Simulation summary

At the r2SCAN level, Tl3RhO6 (R-3) shows a N(E$_F$) of 0.082 per eV per atom.
According to r2SCAN, Au$_{12}$BaGa$_6$ (R-3m, rhombohedral) has a N(E$_F$) of 0.30 per eV per atom.
According to r²SCAN+rVV10, AsGe$_3$Te$_6$ (P2$_1$/m, monoclinic) has a N(E$_F$) of 0.29 per eV per atom.
According to r2SCAN, Zr7Ni10 (Cmce) has a N(E$_F$) of 0.70 per eV per atom.
According to r²SCAN+rVV10, Br$_8$CsH$_2$Re (C2/m, monoclinic) has a N(E$_F$) of 0.27 per eV per atom.
According to r2SCAN, Rh$_9$Ti$_2$V (P4/mmm, tetragonal) has a N(E$_F$) of 0.64 per eV per atom.
At the r2SCAN level, SrRhIrP2 (I-4m2) shows a N(E$_F$) of 0.39 per eV per atom.
According to r2SCAN, GeHf$_2$ (P-62m, hexagonal) has a N(E$_F$) of 0.34 per eV per atom.